Crystal, Space group, Theory, Result
Mg7S3SeTe3, "R3m, #160", HSE06, unit cell volume (hexagonal axes) 1160 Å³; number of formula units Z 3; volume per atom 27.63 Å³
GaInAsBi, "P3m1, #156", LDA, unit cell volume (12 atoms) 348.6 Å³; volume per atom 29.05 Å³
FeSi-type ruthenium monosilicide, -, HSE06, unit cell volume (8 atoms) 102.7 Å³
SrIrSnH2, P63/mmc, r2SCAN, unit cell volume 164.6 Å³; number of formula units Z 2
strontium hafnium oxide (SrHfO3), "R-3c, #167", PBEsol, "unit cell volume (hexagonal axes, 30 atoms) 406.0 Å³; volume per atom 13.53 Å³"
rhodium gallium boride (Rh3GaB), "P63/mmc, #194", r2SCAN, unit cell volume (10 atoms) 128.2 Å³; volume per atom 12.82 Å³
copper iron tin sulphide (Cu2FeSnS4), "Fmm2, #42", MACE-MPA-0 (machine-learned potential), unit cell volume (32 atoms) 644.0 Å³
AlB2-type NbB2, P6/mmm, SevenNet-l3i5 (machine-learned potential), unit cell volume 28.15 Å³; number of formula units Z 1
rhenium boride (Re3B), "Cmcm, #63", RPBE, unit cell volume (16 atoms) 202.4 Å³
tin dibromide (SnBr2), "P-3m1, #164", rev-vdW-DF2, unit cell volume 102.4 Å³; number of formula units Z 1
iron aluminum silicide (FeAlSi), "P4mm, #99", r2SCAN, unit cell volume 40.80 Å³; number of atoms in the cell 3
NaPd2Tl3, P6/mmm, r2SCAN, unit cell volume 152.3 Å³; number of formula units Z 1; volume per atom 25.38 Å³
cadmium mercury zinc sulfide (Cd2HgZn5S8), "Pm, #6", PET-OMat-S (machine-learned potential), unit cell volume (16 atoms) 358.4 Å³
zinc tin telluride (ZnSnTe5), "I-4, #82", r²SCAN+rVV10, unit cell volume 458.9 Å³; number of atoms in the cell 14
BiMoSbO6, C2, HSE06, unit cell volume 529.2 Å³; number of formula units Z 4
rubidium protactinium chloride (RbPaCl5), "C2/c, #15", r²SCAN+rVV10, unit cell volume (28 atoms) 879.8 Å³